Computed values

ordered BeZnTe$_{0.5}$Se$_{1.5}$ in C2 by PET-MAD-S 1.6 (machine-learned potential) -> ΔH$_{f}$ -0.79 eV per atom